Simulation summary

formula; symmetry; system; method; remark; result
KLaO2; P63/mmc, no. 194; -; r2SCAN shifted to the HSE06 gap; -; "long-wavelength refractive index 1.84; ε_∞ 3.37; index of refraction n for 589 nm light 1.87; Δn (long-wavelength limit) 0.095; birefringence Δn at 589 nm 0.104; V-number 36"
RbC4O2N2H3S; C2/m; -; r2SCAN shifted to the HSE06 gap; -; "long-wavelength refractive index 1.80; ε_∞ 3.24; index of refraction n for 589 nm light 1.86; Δn (long-wavelength limit) 0.400; birefringence Δn at 589 nm 0.465; V-number 19"
AgCNH2S2; I-42d; -; DFT-r2SCAN; signs depend on the cell's orientation; "electronic EO coefficient r41^el 1.86 pm/V; electronic EO coefficient r63^el 1.66 pm/V"
SnTeSe4; P2/m; at 600 K; r2SCAN+rVV10; -; "phonon frequency at 50% of cumulative κ_lat (grain size 100 nm) 42 cm^-1; phonon frequency at 90% of cumulative κ_lat (grain size 100 nm) 115 cm^-1"